Calculated properties

Mo₂Se₅Te₃VW [Pm] by PBEsol+DMFT => electronic heat capacity coefficient γ 10.42 mJ/(mol K²)
LiCaPbInSe4 [Imma] by a learned potential, harmonic, on a structure that the potential relaxed and DFT didn't => ratio of the lowest phonon gap's upper edge to its lower (1 if there is no gap) by a learned potential 1.05, zero-point energy by a learned potential 23.7 meV per atom, vibrational entropy at 298 K by a learned potential 325.6 J/(mol K)
BiCu₂La₃O₈ [P4mm] by r²SCAN => energy above hull 39 meV/atom, cohesive energy 5.60 eV/atom, states at Fermi level 0.05 per eV per atom, unenhanced Sommerfeld coefficient 1.7 mJ/(mol K²), density 7.35 g/cm³, formation energy with spin-orbit coupling -2.382 eV/atom
CaGe₂Rh₃ [P6/mmm] by PBEsol+DMFT => electronic heat capacity coefficient γ 6.480 mJ/(mol K²)
Sr2HgF8 [Immm] by r²SCAN => energy above hull 41 meV/atom, cohesive energy 3.76 eV/atom, states at Fermi level 0.55 per eV per atom, unenhanced Sommerfeld coefficient 14.3 mJ/(mol K²), density 5.99 g/cm³, formation energy with spin-orbit coupling -2.768 eV/atom
RuAs [Pnma] by r²SCAN => energy above hull 32 meV/atom, cohesive energy 4.89 eV/atom, states at Fermi level 0.17 per eV per atom, unenhanced Sommerfeld coefficient 0.82 mJ/(mol K²), density 9.60 g/cm³
I₅KPb₂ [I4/mcm] by r²SCAN+rVV10 => isochoric heat capacity (50 K) 148.8 J/(mol K), isochoric heat capacity (100 K) 184.0 J/(mol K), isochoric heat capacity (200 K) 195.2 J/(mol K), isochoric heat capacity (298 K) 197.6 J/(mol K), isochoric heat capacity (600 K) 199.2 J/(mol K), isochoric heat capacity (1000 K) 199.2 J/(mol K)
AcAg₂Ge₂La [P3̄m1] by r²SCAN => energy above hull 2 meV/atom, cohesive energy 4.19 eV/atom, states at Fermi level 0.11 per eV per atom, unenhanced Sommerfeld coefficient 1.50 mJ/(mol K²), density 7.99 g/cm³, formation energy with spin-orbit coupling -0.701 eV/atom
N₂Y₃ [R3̄m] by r²SCAN+rVV10 => energy above hull 32 meV/atom, cohesive energy 6.12 eV/atom, states at Fermi level 0.39 per eV per atom, unenhanced Sommerfeld coefficient 4.60 mJ/(mol K²), density 5.34 g/cm³
TaCoAu [I4mm] by r²SCAN => energy above hull 43 meV/atom, cohesive energy 5.46 eV/atom, states at Fermi level 0.19 per eV per atom, unenhanced Sommerfeld coefficient 1.32 mJ/(mol K²), density 15.93 g/cm³, formation energy with spin-orbit coupling -0.123 eV/atom
HfNi₃ [Pm3̄m] by PBEsol+DMFT at 600 K with a fixed double counting => magnetic ions' share of the states at the poorer edge of the gap by DMFT, taken as 0 if there is no gap or a wide band sets it 0.00 %, electronic heat capacity coefficient by DMFT 4.8 mJ/(mol K²)
CuIn₂N₅Si₂ [Cmc2₁] by PET-MAD, harmonic, on a structure that the potential relaxed and DFT didn't => ratio of the lowest phonon gap's upper edge to its lower (1 if there is no gap) by a learned potential 1.14, zero-point energy by a learned potential 84.1 meV per atom, vibrational entropy at 298 K by a learned potential 171 J/(mol K)
InRh₂Zn [Fm3̄m] by PBEsol+DMFT => electronic heat capacity coefficient γ 3.564 mJ/(mol K²)
S₅Te₃V₂W₂ [Pm], under biaxial strain of -2.25% in the (100) plane, other dimensions fixed by PBEsol+DMFT => electronic heat capacity coefficient γ 20.80 mJ/(mol K²)
PdGa6 [Cmcm] by r²SCAN => energy above hull 64 meV/atom, cohesive energy 3.15 eV/atom, states at Fermi level 0.29 per eV per atom, unenhanced Sommerfeld coefficient 4.83 mJ/(mol K²), density 7.09 g/cm³
Cu3MoS4 [P-43m] by r²SCAN => vibrational entropy (50 K) 31.2 J/(mol K), vibrational entropy (100 K) 88.0 J/(mol K), vibrational entropy (200 K) 184.8 J/(mol K), vibrational entropy (298 K) 253.6 J/(mol K), vibrational entropy (600 K) 386.4 J/(mol K), vibrational entropy (1000 K) 486.4 J/(mol K)
Nb₂ReSe₈W [P6̄m2] by PBEsol+DMFT => electronic heat capacity coefficient γ 18.11 mJ/(mol K²)
AuSTa₅ [F4̄3m] by r²SCAN => energy above hull 0.0 meV/atom, cohesive energy 6.98 eV/atom, states at Fermi level 0.50 per eV per atom, unenhanced Sommerfeld coefficient 8.26 mJ/(mol K²), density 15.24 g/cm³, formation energy with spin-orbit coupling -0.410 eV/atom
AlCoGe [P4/nmm] by PBEsol+DMFT => electronic heat capacity coefficient γ 5.292 mJ/(mol K²)
C₆Nb₂Sc₃Ta [C2/m] by PBEsol+DMFT => electronic heat capacity coefficient γ 4.31 mJ/(mol K²)
SrCu3Sn2 [C2/m] by r²SCAN => energy above hull 69 meV/atom, cohesive energy 3.58 eV/atom, states at Fermi level 0.36 per eV per atom, unenhanced Sommerfeld coefficient 5.10 mJ/(mol K²), density 6.80 g/cm³, formation energy with spin-orbit coupling -0.243 eV/atom
LaPdPtAl [R3m] by r²SCAN => energy above hull 31 meV/atom, cohesive energy 5.39 eV/atom, states at Fermi level 0.55 per eV per atom, unenhanced Sommerfeld coefficient 5.20 mJ/(mol K²), density 9.30 g/cm³, formation energy with spin-orbit coupling -1.057 eV/atom
Ag₆La₅Sr [Cmmm] by r²SCAN => energy above hull 14 meV/atom, cohesive energy 3.48 eV/atom, states at Fermi level 0.76 per eV per atom, unenhanced Sommerfeld coefficient 21.5 mJ/(mol K²), density 7.06 g/cm³
AuCuV₂ [P4mm] by r²SCAN => energy above hull 77 meV/atom, cohesive energy 4.19 eV/atom, states at Fermi level 0.15 per eV per atom, unenhanced Sommerfeld coefficient 1.40 mJ/(mol K²), density 10.48 g/cm³, formation energy with spin-orbit coupling -0.038 eV/atom